## Rb$_{2}$SrMnBr$_{6}$ [Fm$\bar{3}$m, No. 225]
r2SCAN+U+rVV10 results
hull distance: 59 meV atom⁻¹
D$_{calc}$: 3.76 g/cm^3